At the r2SCAN+rVV10 level, Ba2CeAg2S5 [C2/m, #12] shows a unit cell volume of 503.8 Å³ and a number of atoms in the cell of 20.
According to Stillinger-Weber (force field), ordered Zn0.4Cd0.6Se0.1S0.1Te0.8 [P1, #1] has a unit cell volume of 600.2 Å³ and a number of atoms in the cell of 20.
According to r2SCAN-L, ZnSiPAs [I212121, #24] has a unit cell volume of 323.6 Å³ and a number of formula units Z of 4.
According to DFT-PBEsol, SrPtGa2 [R-3m, #166] has a unit cell volume (hexagonal axes, 12 atoms) of 260.1 Å³.
According to r2SCAN+rVV10, Zn2TeS [P-4m2, #115] has a unit cell volume of 94.00 Å³, a number of formula units Z of 1 and a volume per atom of 23.50 Å³.
At the vdW-DF3-opt1 level, Cs2InH5 [P4/mmm, #123] shows a unit cell volume (Z = 1) of 167.4 Å³.
According to r2SCAN+rVV10, TlReTcO8 [P-1, #2] has a unit cell volume of 717.2 Å³ and a number of formula units Z of 4.
At the MACE-MPA-0 (machine-learned potential) level, IrCoSi4 [R-3m] shows a unit cell volume (hexagonal axes, Z = 6) of 515.8 Å³.